- Ba3Al3Si2 [Cmcm]: r²SCAN elastic constant (C11) 85.3 GPa, elastic constant (C12) 21.9 GPa, elastic constant (C13) 19.0 GPa, elastic constant (C22) 70.7 GPa, elastic constant (C23) 22.5 GPa, elastic constant (C33) 74.9 GPa
- cementite-type Pd₃Si: r²SCAN elastic constant (C44) 63.6 GPa, elastic constant (C55) 54.2 GPa, elastic constant (C66) 69.0 GPa
- Ni₉FeMn₂ [P4/mmm]: r²SCAN elastic constant (C11) 280 GPa, elastic constant (C12) 156 GPa, elastic constant (C13) 157 GPa, elastic constant (C33) 279 GPa, elastic constant (C44) 149 GPa, elastic constant (C66) 148 GPa
- Cr2MnGeN [Pmm2]: r²SCAN elastic constant (C11) 220 GPa, elastic constant (C12) 50.0 GPa, elastic constant (C13) 44.4 GPa, elastic constant (C22) 223 GPa, elastic constant (C23) 65.5 GPa, elastic constant (C33) 228 GPa
- VGaO₃ [Cmcm]: r²SCAN+U elastic constant (C44) 75.9 GPa, elastic constant (C55) 53.3 GPa, elastic constant (C66) 136 GPa
- TiMnSr₂O₅ [Ima2]: r²SCAN+U and HSE06 elastic constant (C11) 201 GPa, elastic constant (C12) 104 GPa, elastic constant (C13) 91.1 GPa, elastic constant (C22) 186 GPa, elastic constant (C23) 58.5 GPa, elastic constant (C33) 205 GPa
- Ba2BiTeO6 [Fm-3m]: r²SCAN elastic constant (C11) 242 GPa, elastic constant (C12) 67.2 GPa, elastic constant (C44) 43.6 GPa
- Al₃Ag₇Y₂ [P2/m]: r²SCAN elastic constant (C44) 38.8 GPa, elastic constant (C55) 44.0 GPa, elastic constant (C66) 40.3 GPa, elastic constant (C15) 0.2 GPa, elastic constant (C25) -3.5 GPa, elastic constant (C35) 3.9 GPa
- Y3ZrAl8 [R3m]: r²SCAN elastic constant (C11) 195 GPa, elastic constant (C12) 40.5 GPa, elastic constant (C13) 45.5 GPa, elastic constant (C33) 187 GPa, elastic constant (C44) 82.0 GPa, elastic constant (C14) 6.7 GPa
- Ag₄SiTe₅ [I4]: r²SCAN+rVV10 elastic constant (C11) 90.2 GPa, elastic constant (C12) 37.1 GPa, elastic constant (C13) 37.2 GPa, elastic constant (C33) 89.8 GPa, elastic constant (C44) 17.2 GPa, elastic constant (C66) 29.2 GPa
- AlZn₄Cu₇ [P-1]: r²SCAN elastic constant (C44) 34.7 GPa, elastic constant (C55) 56.6 GPa, elastic constant (C66) 27.9 GPa, elastic constant (C14) 4.3 GPa, elastic constant (C15) -9.7 GPa, elastic constant (C16) -7.1 GPa
- InSeF [C2/m]: r²SCAN+rVV10 elastic constant (C11) 32.6 GPa, elastic constant (C12) 12.0 GPa, elastic constant (C13) 26.0 GPa, elastic constant (C22) 100 GPa, elastic constant (C23) 33.7 GPa, elastic constant (C33) 87.7 GPa
- Mn₃Co₅O₁₆ [Cm]: r²SCAN+U elastic constant (C44) 77.5 GPa, elastic constant (C55) 83.8 GPa, elastic constant (C66) 98.2 GPa, elastic constant (C15) 2.8 GPa, elastic constant (C25) -1.8 GPa, elastic constant (C35) 6.1 GPa
- Ga₂Rh₃Nb [P4/mmm]: r²SCAN elastic constant (C11) 374 GPa, elastic constant (C12) 133 GPa, elastic constant (C13) 169 GPa, elastic constant (C33) 346 GPa, elastic constant (C44) 116 GPa, elastic constant (C66) 84.3 GPa
- AlPO₄ [C2]: r²SCAN elastic constant (C11) 19.5 GPa, elastic constant (C12) 5.9 GPa, elastic constant (C13) 4.6 GPa, elastic constant (C22) 44.2 GPa, elastic constant (C23) -6.0 GPa, elastic constant (C33) 31.7 GPa
- Ti₂CaO₅ [Pbam]: r²SCAN elastic constant (C11) 166 GPa, elastic constant (C12) 99.0 GPa, elastic constant (C13) 92.8 GPa, elastic constant (C22) 295 GPa, elastic constant (C23) 95.7 GPa, elastic constant (C33) 295 GPa
- HfSc₃C₂S₂ [P3m1]: r²SCAN elastic constant (C11) 290 GPa, elastic constant (C12) 73.9 GPa, elastic constant (C13) 71.0 GPa, elastic constant (C33) 290 GPa, elastic constant (C44) 105 GPa, elastic constant (C14) -2.0 GPa
- ZnBaO₂ [Pnma]: r²SCAN elastic constant (C44) 33.1 GPa, elastic constant (C55) 32.3 GPa, elastic constant (C66) 31.8 GPa
- Sc3PtAl3Sn2 [P-62m]: r²SCAN elastic constant (C11) 150 GPa, elastic constant (C12) 63.2 GPa, elastic constant (C13) 63.9 GPa, elastic constant (C33) 185 GPa, elastic constant (C44) 73.6 GPa
- Pt₂Hf₂Sr [I4/mmm]: r²SCAN elastic constant (C11) 188 GPa, elastic constant (C12) 75.5 GPa, elastic constant (C13) 77.5 GPa, elastic constant (C33) 130 GPa, elastic constant (C44) 37.0 GPa, elastic constant (C66) 55.9 GPa
- Al₅Ag₁₂Ca₂ [R-3m]: r²SCAN elastic constant (C11) 129 GPa, elastic constant (C12) 68.8 GPa, elastic constant (C13) 58.0 GPa, elastic constant (C33) 152 GPa, elastic constant (C44) 33.7 GPa, elastic constant (C14) 1.8 GPa
- MoN [P63/mmc]: r²SCAN elastic constant (C11) 637 GPa, elastic constant (C12) 219 GPa, elastic constant (C13) 220 GPa, elastic constant (C33) 776 GPa, elastic constant (C44) 229 GPa
- Fe₂NpGe₂ [C2/m]: r²SCAN elastic constant (C46) 4.8 GPa
- Ru₂FeNb [P4/mmm]: r²SCAN elastic constant (C11) 371 GPa, elastic constant (C12) 190 GPa, elastic constant (C13) 144 GPa, elastic constant (C33) 396 GPa, elastic constant (C44) 96.6 GPa, elastic constant (C66) 117 GPa
- Zr6CuO [P-1]: r²SCAN elastic constant (C24) 19.8 GPa, elastic constant (C25) -0.3 GPa, elastic constant (C26) 2.0 GPa, elastic constant (C34) 10.0 GPa, elastic constant (C35) -10.4 GPa, elastic constant (C36) 2.7 GPa
- Ge₃O₄ [P4₂/mbc]: r²SCAN elastic constant (C11) 101 GPa, elastic constant (C12) 90.8 GPa, elastic constant (C13) 46.5 GPa, elastic constant (C33) 244 GPa, elastic constant (C44) 37.8 GPa, elastic constant (C66) 63.9 GPa
- Sr3PdAs4 [Immm]: r²SCAN+rVV10 elastic constant (C44) 37.2 GPa, elastic constant (C55) 21.3 GPa, elastic constant (C66) 18.1 GPa
- PdYSr₂O₆ [P2₁/c]: r²SCAN elastic constant (C44) 59.7 GPa, elastic constant (C55) 52.0 GPa, elastic constant (C66) 75.1 GPa, elastic constant (C15) -4.3 GPa, elastic constant (C25) 1.1 GPa, elastic constant (C35) 1.4 GPa
- AuAlTe [C2/m]: r²SCAN+rVV10 elastic constant (C11) 93.2 GPa, elastic constant (C12) 46.2 GPa, elastic constant (C13) 30.5 GPa, elastic constant (C22) 110 GPa, elastic constant (C23) 21.7 GPa, elastic constant (C33) 20.6 GPa
- Al₇Ga₂W₂ [C2/m]: r²SCAN elastic constant (C46) 9.7 GPa
- antarcticite (CaCl₂·6H₂O): r²SCAN+rVV10 and r²SCAN elastic constant (C11) 50.7 GPa, elastic constant (C12) 30.4 GPa, elastic constant (C13) 14.9 GPa, elastic constant (C33) 38.3 GPa, elastic constant (C44) 14.5 GPa, elastic constant (C14) -1.0 GPa
- FeLaSi₂ [Cmcm]: r²SCAN elastic constant (C11) 172 GPa, elastic constant (C12) 54.3 GPa, elastic constant (C13) 59.6 GPa, elastic constant (C22) 160 GPa, elastic constant (C23) 65.5 GPa, elastic constant (C33) 177 GPa